First-principles data

## La3AgSnS7 (space group P63), holes
r2SCAN + spin-orbit coupling results
Seebeck coefficient at 300 K and a carrier concentration of 1e+18 cm⁻³: 577 uV/K
Seebeck coefficient at 300 K and a carrier concentration of 1e+19 cm⁻³: 381 uV/K
Seebeck coefficient at 300 K and a carrier concentration of 1e+20 cm⁻³: 199 uV/K
Seebeck coefficient at 300 K and a carrier concentration of 1e+21 cm⁻³: 62 uV/K

## La2O3 (space group R-3c), electrons
r2SCAN + spin-orbit coupling results
Seebeck coefficient at 300 K and a carrier concentration of 1e+18 cm⁻³: -439 uV/K
Seebeck coefficient at 300 K and a carrier concentration of 1e+19 cm⁻³: -246 uV/K
Seebeck coefficient at 300 K and a carrier concentration of 1e+20 cm⁻³: -89 uV/K
Seebeck coefficient at 300 K and a carrier concentration of 1e+21 cm⁻³: -48 uV/K

## Hf2N2Se (space group P63/mmc), holes
r2SCAN + spin-orbit coupling results
remark: The undoped crystal's own electrons and holes change the coefficient by 10 μV/K or more up to 10¹⁸ per cm³ at 900 K, and the second set's often at heavier doping and lower temperature too. Those values hang on the gap, and on giving electrons and holes the same relaxation time. r2SCAN usually makes a gap too narrow
Seebeck coefficient at 300 K and a carrier concentration of 1e+18 cm⁻³: 412 uV/K
Seebeck coefficient at 300 K and a carrier concentration of 1e+19 cm⁻³: 227 uV/K
Seebeck coefficient at 300 K and a carrier concentration of 1e+20 cm⁻³: 101 uV/K
Seebeck coefficient at 300 K and a carrier concentration of 1e+21 cm⁻³: 36 uV/K

## YAl3O6 (space group C2/c), hole carriers
r2SCAN + spin-orbit coupling results
Seebeck coefficient at 300 K and a carrier concentration of 1e+18 cm⁻³: 670 uV/K
Seebeck coefficient at 300 K and a carrier concentration of 1e+19 cm⁻³: 472 uV/K
Seebeck coefficient at 300 K and a carrier concentration of 1e+20 cm⁻³: 275 uV/K
Seebeck coefficient at 300 K and a carrier concentration of 1e+21 cm⁻³: 97 uV/K

## Ba2WO3F4 (space group Cc), holes
r2SCAN + spin-orbit coupling results
remark: The holes are so heavy that they may hop rather than move in bands, which the calculation assumes
Seebeck coefficient at 300 K and a carrier concentration of 1e+18 cm⁻³: 785 uV/K
Seebeck coefficient at 300 K and a carrier concentration of 1e+19 cm⁻³: 586 uV/K
Seebeck coefficient at 300 K and a carrier concentration of 1e+20 cm⁻³: 388 uV/K
Seebeck coefficient at 300 K and a carrier concentration of 1e+21 cm⁻³: 188 uV/K

## BaCa2(CO3)2F2 (space group Cmcm), electrons
r2SCAN + spin-orbit coupling results
Seebeck coefficient at 300 K and a carrier concentration of 1e+18 cm⁻³: -596 uV/K
Seebeck coefficient at 300 K and a carrier concentration of 1e+19 cm⁻³: -399 uV/K
Seebeck coefficient at 300 K and a carrier concentration of 1e+20 cm⁻³: -212 uV/K
Seebeck coefficient at 300 K and a carrier concentration of 1e+21 cm⁻³: -63 uV/K

## zinc hexafluorogermanate (space group R-3), hole carriers
r2SCAN + spin-orbit coupling results
remark: The holes are so heavy that they may hop rather than move in bands, which the calculation assumes
Seebeck coefficient at 300 K and a carrier concentration of 1e+18 cm⁻³: 869 uV/K
Seebeck coefficient at 300 K and a carrier concentration of 1e+19 cm⁻³: 671 uV/K
Seebeck coefficient at 300 K and a carrier concentration of 1e+20 cm⁻³: 472 uV/K
Seebeck coefficient at 300 K and a carrier concentration of 1e+21 cm⁻³: 275 uV/K

## praseodymium oxyselenide (space group P-3m1), conduction-band electrons
DFT-HSE06 results
Seebeck coefficient at 300 K and a carrier concentration of 1e+18 cm⁻³: -488 uV/K
Seebeck coefficient at 300 K and a carrier concentration of 1e+19 cm⁻³: -293 uV/K
Seebeck coefficient at 300 K and a carrier concentration of 1e+20 cm⁻³: -120 uV/K
Seebeck coefficient at 300 K and a carrier concentration of 1e+21 cm⁻³: -30 uV/K

## cesium sodium bismuth chloride (space group Fm-3m), conduction-band electrons
r2SCAN + spin-orbit coupling results
Seebeck coefficient at 300 K and a carrier concentration of 1e+18 cm⁻³: -569 uV/K
Seebeck coefficient at 300 K and a carrier concentration of 1e+19 cm⁻³: -372 uV/K
Seebeck coefficient at 300 K and a carrier concentration of 1e+20 cm⁻³: -194 uV/K
Seebeck coefficient at 300 K and a carrier concentration of 1e+21 cm⁻³: -84 uV/K

## Li6AsS5I (space group Cc), hole carriers
HSE06 + spin-orbit coupling results
Seebeck coefficient at 300 K and a carrier concentration of 1e+18 cm⁻³: 576 uV/K
Seebeck coefficient at 300 K and a carrier concentration of 1e+19 cm⁻³: 380 uV/K
Seebeck coefficient at 300 K and a carrier concentration of 1e+20 cm⁻³: 201 uV/K

## ScAuSi (space group P-6m2), conduction-band electrons
HSE06 + spin-orbit coupling results
Seebeck coefficient at 300 K and a carrier concentration of 1e+18 cm⁻³: -3 uV/K
Seebeck coefficient at 300 K and a carrier concentration of 1e+19 cm⁻³: -3 uV/K
Seebeck coefficient at 300 K and a carrier concentration of 1e+20 cm⁻³: -6 uV/K
Seebeck coefficient at 300 K and a carrier concentration of 1e+21 cm⁻³: -30 uV/K

## indium(I) iodide (space group Cmcm), hole carriers
HSE06 + spin-orbit coupling results
Seebeck coefficient at 300 K and a carrier concentration of 1e+18 cm⁻³: 401 uV/K
Seebeck coefficient at 300 K and a carrier concentration of 1e+19 cm⁻³: 213 uV/K
Seebeck coefficient at 300 K and a carrier concentration of 1e+20 cm⁻³: 86 uV/K
Seebeck coefficient at 300 K and a carrier concentration of 1e+21 cm⁻³: 22 uV/K

## hexagonal diplatinum silicide, conduction-band electrons
r2SCAN + spin-orbit coupling results
remark: The undoped crystal's own electrons and holes change the coefficient by 10 μV/K or more up to 10²¹ per cm³ at 300 K, up to 10²¹ at 600 K and up to 10²¹ at 900 K, and the second set's often at heavier doping and lower temperature too. Those values, of which some even have their sign reversed, hang on the overlap, and on giving electrons and holes the same relaxation time. HSE06 gives these bands no gap
Seebeck coefficient at 300 K and a carrier concentration of 1e+18 cm⁻³: 7 uV/K
Seebeck coefficient at 300 K and a carrier concentration of 1e+19 cm⁻³: 7 uV/K
Seebeck coefficient at 300 K and a carrier concentration of 1e+20 cm⁻³: 7 uV/K
Seebeck coefficient at 300 K and a carrier concentration of 1e+21 cm⁻³: 8 uV/K

## Na2GeS3 (space group P21/c), conduction-band electrons
HSE06 + spin-orbit coupling results
Seebeck coefficient at 300 K and a carrier concentration of 1e+18 cm⁻³: -380 uV/K
Seebeck coefficient at 300 K and a carrier concentration of 1e+19 cm⁻³: -195 uV/K
Seebeck coefficient at 300 K and a carrier concentration of 1e+20 cm⁻³: -84 uV/K

## La2MgPtO6 (space group R-3), hole carriers
HSE06 + spin-orbit coupling results
Seebeck coefficient at 300 K and a carrier concentration of 1e+18 cm⁻³: 711 uV/K
Seebeck coefficient at 300 K and a carrier concentration of 1e+19 cm⁻³: 513 uV/K
Seebeck coefficient at 300 K and a carrier concentration of 1e+20 cm⁻³: 316 uV/K
Seebeck coefficient at 300 K and a carrier concentration of 1e+21 cm⁻³: 135 uV/K

## SrSnO3 (space group Imma), electrons
r2SCAN + spin-orbit coupling results
Seebeck coefficient at 300 K and a carrier concentration of 1e+18 cm⁻³: -353 uV/K
Seebeck coefficient at 300 K and a carrier concentration of 1e+19 cm⁻³: -168 uV/K
Seebeck coefficient at 300 K and a carrier concentration of 1e+20 cm⁻³: -47 uV/K

## holmium arsenide (space group Fm-3m), conduction-band electrons
DFT-HSE06 results
Seebeck coefficient at 300 K and a carrier concentration of 1e+18 cm⁻³: -6 uV/K
Seebeck coefficient at 300 K and a carrier concentration of 1e+19 cm⁻³: -6 uV/K
Seebeck coefficient at 300 K and a carrier concentration of 1e+20 cm⁻³: -7 uV/K
Seebeck coefficient at 300 K and a carrier concentration of 1e+21 cm⁻³: -13 uV/K

## C4H14CdCl4N2 (space group P21/c), holes
r2SCAN + spin-orbit coupling results
Seebeck coefficient at 300 K and a carrier concentration of 1e+18 cm⁻³: 716 uV/K
Seebeck coefficient at 300 K and a carrier concentration of 1e+19 cm⁻³: 518 uV/K
Seebeck coefficient at 300 K and a carrier concentration of 1e+20 cm⁻³: 321 uV/K
Seebeck coefficient at 300 K and a carrier concentration of 1e+21 cm⁻³: 129 uV/K

## ZnAlAsSe (space group R3m), conduction-band electrons
HSE06 + spin-orbit coupling results
Seebeck coefficient at 300 K and a carrier concentration of 1e+18 cm⁻³: -248 uV/K
Seebeck coefficient at 300 K and a carrier concentration of 1e+19 cm⁻³: -90 uV/K
Seebeck coefficient at 300 K and a carrier concentration of 1e+20 cm⁻³: -57 uV/K

## SrSiTeO6 (space group P312), hole carriers
HSE06 + spin-orbit coupling results
remark: The holes are so heavy that they may hop rather than move in bands, which the calculation assumes
Seebeck coefficient at 300 K and a carrier concentration of 1e+18 cm⁻³: 839 uV/K
Seebeck coefficient at 300 K and a carrier concentration of 1e+19 cm⁻³: 641 uV/K
Seebeck coefficient at 300 K and a carrier concentration of 1e+20 cm⁻³: 443 uV/K
Seebeck coefficient at 300 K and a carrier concentration of 1e+21 cm⁻³: 245 uV/K

## CdI2-type SiS2 (space group P-3m1), electrons
HSE06 + spin-orbit coupling results
Seebeck coefficient at 300 K and a carrier concentration of 1e+18 cm⁻³: -585 uV/K
Seebeck coefficient at 300 K and a carrier concentration of 1e+19 cm⁻³: -387 uV/K
Seebeck coefficient at 300 K and a carrier concentration of 1e+20 cm⁻³: -193 uV/K
Seebeck coefficient at 300 K and a carrier concentration of 1e+21 cm⁻³: -48 uV/K

## calcium gallogermanate (space group C2), hole carriers
r2SCAN + spin-orbit coupling results
remark: The holes are so heavy that they may hop rather than move in bands, which the calculation assumes
Seebeck coefficient at 300 K and a carrier concentration of 1e+18 cm⁻³: 747 uV/K
Seebeck coefficient at 300 K and a carrier concentration of 1e+19 cm⁻³: 548 uV/K
Seebeck coefficient at 300 K and a carrier concentration of 1e+20 cm⁻³: 349 uV/K
Seebeck coefficient at 300 K and a carrier concentration of 1e+21 cm⁻³: 146 uV/K

## Ag3NbSe2S2 (space group Cmm2), hole carriers
r2SCAN + spin-orbit coupling results
Seebeck coefficient at 300 K and a carrier concentration of 1e+18 cm⁻³: 527 uV/K
Seebeck coefficient at 300 K and a carrier concentration of 1e+19 cm⁻³: 336 uV/K
Seebeck coefficient at 300 K and a carrier concentration of 1e+20 cm⁻³: 180 uV/K
Seebeck coefficient at 300 K and a carrier concentration of 1e+21 cm⁻³: 69 uV/K

## KSCN (space group Pbcm), electrons
HSE06 + spin-orbit coupling results
Seebeck coefficient at 300 K and a carrier concentration of 1e+18 cm⁻³: -545 uV/K
Seebeck coefficient at 300 K and a carrier concentration of 1e+19 cm⁻³: -349 uV/K
Seebeck coefficient at 300 K and a carrier concentration of 1e+20 cm⁻³: -169 uV/K
Seebeck coefficient at 300 K and a carrier concentration of 1e+21 cm⁻³: -61 uV/K

## CuBeGaSe3 (space group Cm), hole carriers
HSE06 + spin-orbit coupling results
Seebeck coefficient at 300 K and a carrier concentration of 1e+18 cm⁻³: 559 uV/K
Seebeck coefficient at 300 K and a carrier concentration of 1e+19 cm⁻³: 361 uV/K
Seebeck coefficient at 300 K and a carrier concentration of 1e+20 cm⁻³: 167 uV/K
Seebeck coefficient at 300 K and a carrier concentration of 1e+21 cm⁻³: 28 uV/K

## SrSnSiO5 (space group C2/c), hole carriers
HSE06 + spin-orbit coupling results
Seebeck coefficient at 300 K and a carrier concentration of 1e+18 cm⁻³: 689 uV/K
Seebeck coefficient at 300 K and a carrier concentration of 1e+19 cm⁻³: 491 uV/K
Seebeck coefficient at 300 K and a carrier concentration of 1e+20 cm⁻³: 293 uV/K
Seebeck coefficient at 300 K and a carrier concentration of 1e+21 cm⁻³: 100 uV/K

## ErBi2O4Cl (space group P4/mmm), conduction-band electrons
DFT-HSE06 results
Seebeck coefficient at 300 K and a carrier concentration of 1e+18 cm⁻³: -334 uV/K
Seebeck coefficient at 300 K and a carrier concentration of 1e+19 cm⁻³: -152 uV/K
Seebeck coefficient at 300 K and a carrier concentration of 1e+20 cm⁻³: -42 uV/K

## K3SiF7 (space group P4/mbm), conduction-band electrons
HSE06 + spin-orbit coupling results
Seebeck coefficient at 300 K and a carrier concentration of 1e+18 cm⁻³: -416 uV/K
Seebeck coefficient at 300 K and a carrier concentration of 1e+19 cm⁻³: -224 uV/K
Seebeck coefficient at 300 K and a carrier concentration of 1e+20 cm⁻³: -73 uV/K

## CsMo3Se3 (space group P63/m), conduction-band electrons
r2SCAN + spin-orbit coupling results
remark: The undoped crystal's own electrons and holes change the coefficient by 10 μV/K or more up to 10²⁰ per cm³ at 300 K, up to 10²⁰ at 600 K and up to 10²¹ at 900 K, and the second set's often at heavier doping and lower temperature too. Those values hang on the gap, and on giving electrons and holes the same relaxation time. r2SCAN usually makes a gap too narrow. HSE06 gives these bands a gap of 0.02 eV
Seebeck coefficient at 300 K and a carrier concentration of 1e+18 cm⁻³: -2 uV/K
Seebeck coefficient at 300 K and a carrier concentration of 1e+19 cm⁻³: -6 uV/K
Seebeck coefficient at 300 K and a carrier concentration of 1e+21 cm⁻³: -22 uV/K

## Zr3O3N2 (space group Cm), conduction-band electrons
HSE06 + spin-orbit coupling results
Seebeck coefficient at 300 K and a carrier concentration of 1e+18 cm⁻³: -564 uV/K
Seebeck coefficient at 300 K and a carrier concentration of 1e+19 cm⁻³: -366 uV/K
Seebeck coefficient at 300 K and a carrier concentration of 1e+20 cm⁻³: -180 uV/K
Seebeck coefficient at 300 K and a carrier concentration of 1e+21 cm⁻³: -40 uV/K

## CuIn2PS2 (space group I-4m2), conduction-band electrons
HSE06 + spin-orbit coupling results
Seebeck coefficient at 300 K and a carrier concentration of 1e+18 cm⁻³: -231 uV/K
Seebeck coefficient at 300 K and a carrier concentration of 1e+19 cm⁻³: -82 uV/K
Seebeck coefficient at 300 K and a carrier concentration of 1e+20 cm⁻³: -24 uV/K

## β-gallium(III) selenide (space group Cc), hole carriers
r2SCAN + spin-orbit coupling results
Seebeck coefficient at 300 K and a carrier concentration of 1e+18 cm⁻³: 504 uV/K
Seebeck coefficient at 300 K and a carrier concentration of 1e+19 cm⁻³: 311 uV/K
Seebeck coefficient at 300 K and a carrier concentration of 1e+20 cm⁻³: 149 uV/K
Seebeck coefficient at 300 K and a carrier concentration of 1e+21 cm⁻³: 53 uV/K